Computed values

- KBaBiUO7 (space group Imma), temperature: 900, bands: hse06, carriers: electrons, doping: 19: AMSET without the carriers' screening of phonons (r2SCAN's bands fitted to HSE06's, without spin-orbit coupling) μn at 900 K from AMSET 0.0 cm²/(V s), AMSET electron mobility along the second-best axis at 900 K 0.0 cm²/(V s), POP share of the total electron scattering rate at 900 K (pure crystal) 95 %, polar optical phonon scattering rate of electrons in the pure crystal at 900 K 1331.6 per ps, μe (n = 10¹⁹ cm⁻³, 900 K, AMSET) 0.0 cm²/(V s), electrical conductivity at an electron concentration of 10¹⁹ cm⁻³ and 900 K (AMSET) 1 S/cm